With SevenNet-l3i5 (machine-learned potential), we obtain for NbMoGe2Si2 (space group P1) a cell volume (6 atoms) of 89.61 Å³.